{"compound": "AsCu2LiS4", "space_group": "I-42m", "method": "r²SCAN", "volume of the conventional unit cell [Å³]": 300.8, "number of formula units Z": 2, "volume per atom [Å³]": 18.80}
{"compound": "Bi2GeSe4", "space_group": "R-3m", "method": "LDA", "unit-cell volume (hexagonal axes) [Å³]": 510.4, "number of atoms in the cell": 21, "volume per atom [Å³]": 24.30}
{"compound": "AlAs2In5P4", "space_group": "P3m1", "method": "r2SCAN+D3(BJ)", "unit cell volume (Z = 1) [Å³]": 304.2, "volume per atom [Å³]": 25.35}
{"compound": "Cl6LiNaTe", "space_group": "P-31c", "method": "r2SCAN+rVV10", "unit cell volume (Z = 2) [Å³]": 441.0}